Simulation summary

rocksalt strontium monotelluride, uniaxial strain ∥ [001]: -2%
functional: PBEsol
remark: without LO-TO splitting
top zone-centre optical mode: 138 cm⁻¹

cubic Li₂AgAl (space group F4̄3m)
functional: PBEsol
elastic constant C44: 52.30 GPa
VRH Poisson's ratio: 0.268
aggregate compressional wave velocity VP: 4.864 km/s
transverse sound velocity vt of the polycrystalline aggregate: 2.740 km/s
Debye temperature from elastic wave velocities: 367.4 K

YAc2ScO6 (space group R3)
functional: r²SCAN
formation enthalpy: -3.75 eV/atom

Sr2OI2 (space group Ibam)
functional: G0W0 from r2SCAN (with r2SCAN's spin-orbit coupling added)
minimum vertical band gap from one-shot GW with spin-orbit coupling: 5.14 eV
calculated energy of the minimum direct gap above Eg in G₀W₀ with SO coupling: 0.00 eV

famatinite-type In₀.₂₅Ga₀.₇₅P
functional: LDA
remark: doubtful
electron effective mass: 0.10 m_0

tetragonal K₂HgSiO₄ (space group I4̄)
functional: r2SCANh
net spin moment: 0.00 μ_B/atom

tetragonal Pd₅HgP (space group P4/mmm)
functional: PBEsol
electrical resistivity at 300 K: 10.5 μΩ-cm

orthorhombic LiCo₂TeO₆ (space group Fdd2)
functional: r2SCAN+U
ρ: 5.42 g/cc

Rb3Au3Bi2 (space group R-3m)
functional: r2SCAN+rVV10
ρ: 7.95 g/cc
formation energy ΔEcp relative to the most competing phases: -18 meV per atom
E_coh per atom: 2.79 eV/atom

B4 magnesium selenide, P = 3 GPa
functional: PET-OMat-S (machine-learned potential)
isotropic average of the lattice thermal conductivity tensor at room temperature: 13.57 W/m·K
phonon thermal conductivity perpendicular to the c-axis at room temperature: 12.85 W/m·K
κL along the c axis at room temperature: 15.02 W/m·K
directionally averaged lattice thermal conductivity at room temperature without isotope scattering: 14.37 W/m·K

Cs4Rb3Fe2F11 (space group I4/mmm)
functional: r2SCAN+U
formation enthalpy: -2.83 eV/atom

orthorhombic Zr₃Mn₂Ga₆ (space group Pmmn), Ge-for-Ga substitution (9-fold site), 8.33% Ge-doped
functional: PBEsol
density of electronic states g(E) within roughly 0.4 eV on either side of the Fermi level: 0.510 states/eV per atom
electron spin polarization in an energy window around EF: 5.30 %
cell spin magnetic moment: 6.986 μ_B
max. atomic spin moment ms: 2.021 μ_B

cubic YMnRh₂ (space group Fm3̄m)
functional: r²SCAN
maximum local moment m_max: 4.13 μ_B
magnetization: 0.81 T
absolute spin polarisation at the Fermi level: 15 %
energy of the lowest non-ferromagnetic order relative to the ferromagnetic state: 38.8 meV per magnetic atom

cubic Cu₃Ir₄O₁₂ (space group Im3̄)
functional: r²SCAN
remark: the magnetic order is undecided
maximum local moment m_max: 0.43 μ_B
magnetization: 0.30 T
absolute spin polarisation at the Fermi level: 9 %
energy of the lowest non-ferromagnetic order relative to the ferromagnetic state: 0.0 meV per magnetic atom

rhombohedral RbLuO₂ (space group R3̄m)
functional: HSE06
net spin moment: 0.00 μ_B/atom

rock-salt MgS (space group Fm-3m)
functional: PBE
calculated E_gap: 2.77 eV